First-principles data

tetragonal Co2PtNi [P4/mmm] was studied in PBEsol+DMFT, where its electronic heat capacity coefficient equals 100.64 mJ/(mol K²).
Within PBEsol+DMFT, infinite-layer SrCuO2 [P4/mmm] (+0.8% biaxial strain in the (001) plane) is found to have an electronic heat capacity coefficient of 2.808 mJ/(mol K²).
Y2In2AlSn3 [Pmmm] was studied in r²SCAN, where its energy above hull (E_hull) equals 62 meV atom⁻¹, its atomization energy per atom equals 3.73 eV/atom, its D(EF) equals 0.42 per eV per atom, its unrenormalised electronic heat capacity coefficient equals 7.92 mJ/(mol K²), its density equals 6.73 g/cm3 and its formation enthalpy with spin-orbit coupling equals -0.434 eV/atom.
Within a learned potential, harmonic, at constant volume, without any electrons' part, on a structure that the potential relaxed and DFT didn't, monoclinic Ag2NiMnO4 [P2/c] is found to have a MLIP harmonic CV(298 K) of 155.2 J/(mol K).
EuGe2-type barium silicide (BaSi2) (at p = 1 GPa) was studied in PET-OMAD-S (machine-learned potential), where its entropy (298.15 K) equals 95.52 J/(mol K).
Within r²SCAN, monoclinic Mg2PdSn2 [C2/m] is found to have an energy above hull (E_hull) of 71 meV atom⁻¹, an atomization energy per atom of 3.15 eV/atom, a D(EF) of 0.33 per eV per atom, an unrenormalised electronic heat capacity coefficient of 3.85 mJ/(mol K²), a density of 5.91 g/cm3 and a formation enthalpy with spin-orbit coupling of -0.336 eV/atom.
Within PBEsol+DMFT, Co2AuIn [P4/mmm] is found to have an electronic heat capacity coefficient of 82.76 mJ/(mol K²).
hexagonal Ni3ZnSi2 [P6/mmm] was studied in PBEsol+DMFT, where its electronic heat capacity coefficient equals 8.514 mJ/(mol K²).